First-principles data

| formula | space group | theory | remark | result |
|---|---|---|---|---|
| CuFeO(AsO4) | C2/c | HSE06 | - | highest magnetic moment on any atom 4.05 Bohr magnetons; volume magnetization μ0M 0.00 T; ferromagnetic stabilization energy relative to the lowest competing magnetic order -40 meV per magnetic atom |
| CaGdTiNbO6 | Cc | r2SCAN | - | highest magnetic moment on any atom 6.80 Bohr magnetons; volume magnetization μ0M 0.49 T; magnitude of the spin polarization at the Fermi level 99 %; ferromagnetic stabilization energy relative to the lowest competing magnetic order -29 meV per magnetic atom |
| NiIn2GeO6 | P1 | r²SCAN+U | - | highest magnetic moment on any atom 1.71 Bohr magnetons; volume magnetization μ0M 0.00 T; ferromagnetic stabilization energy relative to the lowest competing magnetic order -3 meV per magnetic atom |
| lanthanum gadolinium silicide La2GdSi2 | P4/mbm | r2SCAN | - | highest magnetic moment on any atom 7.34 Bohr magnetons; volume magnetization μ0M 0.00 T; magnitude of the spin polarization at the Fermi level 0.00 %; ferromagnetic stabilization energy relative to the lowest competing magnetic order -26 meV per magnetic atom |
| scandium vanadium oxide ScV2O4 | P3_121 | r2SCAN | - | highest magnetic moment on any atom 1.71 Bohr magnetons; volume magnetization μ0M 0.00 T; magnitude of the spin polarization at the Fermi level 0.00 %; ferromagnetic stabilization energy relative to the lowest competing magnetic order -130 meV per magnetic atom |
| scandium boride Sc9B | C2/m | r2SCAN | the magnetic order is undecided | highest magnetic moment on any atom 0.50 Bohr magnetons; volume magnetization μ0M 0.30 T; magnitude of the spin polarization at the Fermi level 1 %; ferromagnetic stabilization energy relative to the lowest competing magnetic order 1 meV per magnetic atom |
| yttrium tantalum oxide Y6TaO12 | R-3 | r²SCAN+rVV10 | - | highest magnetic moment on any atom 0.16 Bohr magnetons; volume magnetization μ0M 0.05 T; ferromagnetic stabilization energy relative to the lowest competing magnetic order 15 meV per magnetic atom |